DFT results

| formula | space group | theory | magnetic moment per atom [μB/atom] |
|---|---|---|---|
| Fe3CoPd4Mn4Ni4 | P2/m | DFT (r2SCAN) | 1.8 |